First-principles data

DFT-r2SCAN run on SrInCuS2Se in No. 63 finished: theoretical density = 5.118 g/cc, mean distance to the closest neighbouring atom = 2.525 Å, unit-cell parameter a = 3.940 Å, b lattice parameter = 13.00 Å, lattice constant c = 10.36 Å, average distance from the In site to its 6 nearest neighbors = 2.712 Å